Simulation summary

Formula; Space group; Case; Method; Result; observed
La2Ru2Si2B; C2/m; -; r2SCAN; "energy above hull 3 meV/atom; cohesive energy 5.96 eV/atom; states at Fermi level 0.44 per eV per atom; unenhanced Sommerfeld coefficient 7.21 mJ/(mol K²); density 6.61 g/cm³"; -
Nd2Zn6Ge3; P-62m; -; r²SCAN, quasi-harmonic to first order, at constant pressure, with the electrons' part, if any; heat capacity at constant pressure at 300 K by r2SCAN 272 J/(mol K); -
AlB2-type CrB2; -; +0.75% shear deformation between [1-100] and [11-20]; PBEsol+DMFT; electronic heat capacity coefficient γ 18.672 mJ/(mol K²); unstrained CrB2 (P6/mmm): Sommerfeld coefficient = 13.59 mJ/(mol K²)
ScRu3C; Pm-3m; -; r2SCAN; "vibrational entropy (50 K) 6.0 J/(mol K); vibrational entropy (100 K) 33.0 J/(mol K); vibrational entropy (200 K) 86.0 J/(mol K); vibrational entropy (298 K) 126.0 J/(mol K); vibrational entropy (600 K) 205.0 J/(mol K); vibrational entropy (1000 K) 267.0 J/(mol K)"; -